[DD-r²SCANH with spin-orbit coupling] PbCuSeF in P4/nmm: bandgap difference (lowest direct − fundamental, DD-r2SCANH) = 0.32 eV
[DFT (PBEsol)] tetragonal AlMo₂Ti in P4/mmm: phonon-limited in-plane resistivity ρ_ab at 300 K = 46.44 uOhm cm, c-axis electron-phonon resistivity at 300 K = 10.17 uOhm cm, electron-phonon coupling parameter = 0.438, electronic mean free path at T = 300 K = 4.976 nm
[r2SCAN meta-GGA] tetragonal Cu₂Sr in I4₁/amd: density = 5.42 g/cm³, E_hull (compound itself excluded from the hull) = 31 meV/atom, crystal binding energy relative to isolated atoms = 3.22 eV per atom, DOS at the Fermi level = 0.41 per eV per atom
[AM05] trigonal AgScSe₂ in P-3m1, (0001) biaxial strain, ε_∥ = +1.5%, ε_⊥ = 0: calculated E_gap = 0.58 eV
[r²SCAN] CuInSe₂ with 10^18 zinc dopant atoms per cubic centimetre, synthesized at 650 °C with the anion share set to 1 and the copper share to 1 (remark: a lower limit): log₁₀ of the solubility C_sol in cm⁻³ = 21.50
[DFT (PBEsol)] NaCaC9 in P-3m1, compare: mixture: volume V from the PBE functional revised for solids (PBEsol) = 12.16 Å^3/atom, formation energy calculated with the PBEsol functional = -0.049 eV per atom
[r²SCAN+U] monoclinic RuCoPr₂O₆ in P2₁/c: density = 7.22 g/cm³, E_hull (compound itself excluded from the hull) = -23 meV/atom
[r²SCAN+rVV10] tetragonal OsCsTeO₆ in P-4m2: magnetization M = 0.00 μ_B/atom
[r²SCAN+rVV10] monoclinic TaLa₂NaO₆ in P2₁/c: cell volume per atom = 13.7 Å^3/atom
[r2SCAN meta-GGA] hexagonal PdMg₂B₂ in P6₃/mmc: width of the transparency window above the lowest plasmon = 2.00 eV, width of the spectral range with hyperbolic behavior = 0.00 eV, minimum plasma energy over polarizations = 5.20 eV
[r2SCAN meta-GGA] cubic Ga₂Ni in Fm-3m: ΔE_f = -0.32 eV per atom
[r2SCAN meta-GGA] V2As3 in C2/m (remark: the magnetic order is undecided): maximum local moment m_max = 1.37 μ_B, net magnetization = 0.32 T, abs((N_↑ − N_↓)/(N_↑ + N_↓)) at E_F = 12 %, FM stabilisation energy against the most favourable competing order = 2 meV per magnetic atom
[rev-vdW-DF2] orthorhombic HgH₂ in Cmc2₁: density = 6.49 g/cm³, E_hull (compound itself excluded from the hull) = 364 meV/atom
[rev-vdW-DF2] orthorhombic Au₂Cs₂Cl₅ in Cmmm: ΔE_f = -1.22 eV per atom
[r²SCAN+rVV10] orthorhombic K₂SiP₂ in Ibam: calculated E_gap = 1.50 eV
[r²SCAN+rVV10] Rb4PdBr2 in I-42d: magnetization M = 0.00 μ_B/atom
[DFT (PBEsol)] NaInO2 in R-3m, -2.25% uniaxial strain along [0001], other dimensions held: mean nearest-neighbour (NN) spacing = 2.250 Å, minimum distance from In to its nearest neighbors = 2.198 Å, distance from indium to the furthest atom in its first coordination sphere = 2.198 Å
[r2SCAN meta-GGA] rhombohedral ZnLi₃Si₂ in R3m: density = 2.40 g/cm³, E_hull (compound itself excluded from the hull) = 150 meV/atom, crystal binding energy relative to isolated atoms = 2.72 eV per atom, DOS at the Fermi level = 0.20 per eV per atom
[HSE06 hybrid DFT] perovskite VKF₃ (remark: not the ground state): magnetization M = 0.60 μ_B/atom
[r2SCAN meta-GGA] trigonal TiLi₂S₂ in P-3m1: ΔE_f = -1.42 eV per atom
[r2SCAN meta-GGA] rhombohedral Fe₃Si₄As₃ in R-3m: calculated E_gap = 0.13 eV
[r²SCAN, for the best-conducting or the mean polarisation] hexagonal Pt₂YB in P6₂22: energy of the lowest-lying plasmon mode for the most conducting or the mean polarization = 12.06 eV
[r²SCAN+rVV10] hexagonal Cs₅GeP₃ in P-62m: density = 3.63 g/cm³, E_hull (compound itself excluded from the hull) = 112 meV/atom, crystal binding energy relative to isolated atoms = 2.49 eV per atom
[r2SCAN meta-GGA] tetragonal MgCs₃Cl₅ in I4/mcm: density = 3.13 g/cm³, E_hull (compound itself excluded from the hull) = 3 meV/atom, crystal binding energy relative to isolated atoms = 3.40 eV per atom
[DFT (PBEsol)] Nb2B2C in R-3m: logarithmically averaged phonon energy ħω_log = 30.6 meV, defect-free London length λ_L = 42 nm, superconducting coherence length in the clean limit = 47 nm, superconducting gap variation over the Fermi surface = 35 %, product λ⟨ω²⟩ of EPC constant and mean square phonon frequency = 1362 meV²
[r2SCAN meta-GGA] tetragonal MnTi₅Sb₂ in I4/mcm: density = 6.31 g/cm³, E_hull (compound itself excluded from the hull) = 1 meV/atom, crystal binding energy relative to isolated atoms = 4.41 eV per atom, DOS at the Fermi level = 0.93 per eV per atom
[DFT (PBE)] rhombohedral Mg₂AsBr in R3m, at 2 GPa: lowest optical-branch frequency at the BZ center (negative for an imaginary mode) = 47.00 cm^-1
[r2SCAN meta-GGA] orthorhombic CaFeO₄B in Ama2: maximum local moment m_max = 3.62 μ_B, net magnetization = 0.00 T, FM stabilisation energy against the most favourable competing order = -230 meV per magnetic atom
[r²SCAN+rVV10] Li3BiS3 in P21/m: cell volume per atom = 19.8 Å^3/atom
[DFT (PBEsol)] trigonal Cd₂CaP₂ in P-3m1, biaxially strained by +2.4% in the (0001) plane: length of lattice vector a = 4.354 Å, lattice parameter c = 6.816 Å, density = 4.850 g/cm³, mean nearest-neighbour (NN) spacing = 2.714 Å, minimum distance from P to its nearest neighbors = 2.644 Å, distance from phosphorus to the furthest atom in its first coordination sphere = 2.994 Å [measured: unstrained Cd2CaP2 (CaAl2Si2 type, P-3m1): a = 4.277, c = 7.031 Å (X-ray diffraction), density = 4.87 g/cm³ (X-ray density, X-ray diffraction)]
[DD-r²SCANH with spin-orbit coupling] cubic VTaCu₆S₈ in F-43m: calculated E_gap = 2.42 eV
[r2SCAN meta-GGA] trigonal CdAgLaP₂ in P3m1: cell volume per atom = 22.5 Å^3/atom